Simulation summary

According to r²SCAN+U, a (100)-oriented surface of TiO2(B) (on: cation) has an adsorption energy of NH3 on a metal or metalloid ion of -1.08 eV.